Calculated properties

compound; symmetry; theory; result
TaNbC2; P4/mmm; PBEsol; "unit cell volume 43.85 Å³; number of atoms in the cell 4; volume per atom 10.96 Å³"
NiAgCu₁₂Ge₂; No. 44; r2SCAN; "cell volume 390.0 Å³; number of atoms in the cell 32"
SrCaRu₂Ge₂; No. 99; r2SCAN; "cell volume V 131.6 Å³; number of formula units Z 1; volume per atom 21.94 Å³"
In₃GaSbAs₃; No. 38; PBEsol; "unit cell volume 452.4 Å³; number of atoms in the cell 16"